{"formula": "MgCdHgTe3", "sg": "Imm2", "xc": "DFT (PBEsol)", "unit cell volume (12 atoms) [Å³]": 407.9}
{"formula": "ordered CaIn₂Si₀.₅Ge₁.₅", "sg": "No. 8", "xc": "PET-MAD-S 1.6 (machine-learned potential)", "cell volume (20 atoms) [Å³]": 501.7, "volume per atom [Å³]": 25.09}
{"formula": "WSb₂S", "sg": "No. 12", "xc": "MACE-MPA-0 (machine-learned potential)", "volume of the unit cell [Å³]": 404.0, "number of atoms in the cell": 16}
{"formula": "Ti₄AuZn", "sg": "No. 12", "xc": "PW91", "unit cell volume [Å³]": 201.1, "number of formula units Z": 2, "volume per atom [Å³]": 16.76}
{"formula": "ordered Na₀.₅Li₀.₅Bi", "sg": "No. 123", "xc": "DFT (r2SCAN)", "cell volume (4 atoms) [Å³]": 104.4}
{"formula": "LuAu₂Si₂", "sg": "No. 139", "xc": "DFT (PBEsol)", "cell volume (10 atoms) [Å³]": 176.7}
{"formula": "Li₂SiSeS₂", "sg": "No. 9", "xc": "r2SCAN+D3(BJ)", "volume of the conventional unit cell (Z = 4) [Å³]": 485.9, "volume per atom [Å³]": 20.25}
{"formula": "Ru₃Co₂Cu", "sg": "No. 156", "xc": "DFT (PBEsol)", "cell volume [Å³]": 73.70, "number of formula units Z": 1}
{"formula": "In₄Ag₇AuBi₂Sb₂", "sg": "No. 8", "xc": "DFT (PBEsol)", "volume of the unit cell (32 atoms) [Å³]": 697.0, "volume per atom [Å³]": 21.78}
{"formula": "Sn₂Ge₅Si₅", "sg": "No. 156", "xc": "GFN1-xTB (tight binding)", "volume of the conventional unit cell [Å³]": 296.1, "number of formula units Z": 1, "volume per atom [Å³]": 24.68}
{"formula": "alpha-caesium chloride", "xc": "BLYP", "unit cell volume [Å³]": 80.40, "number of formula units Z": 1, "volume per atom [Å³]": 40.20}
{"formula": "LaPdZnGa₂", "sg": "No. 119", "xc": "hybrid DFT (HSE06)", "cell volume V [Å³]": 198.4, "number of atoms in the cell": 10}
{"formula": "Sc₂AgHg", "sg": "No. 225", "xc": "DFT (r2SCAN)", "unit cell volume (Z = 4) [Å³]": 330.1}
{"formula": "Ag₈Ge₄OSe₄S₇", "sg": "No. 1", "xc": "r2SCANh", "unit cell volume (Z = 1) [Å³]": 545.3}
{"formula": "Ge₂BiGaTe₅", "sg": "No. 156", "xc": "DFT-LDA", "unit cell volume [Å³]": 248.8, "number of formula units Z": 1, "volume per atom [Å³]": 27.64}
{"formula": "B1 zinc monoxide", "xc": "DFT (PBEsol)", "unit cell volume (Z = 4) [Å³]": 78.75}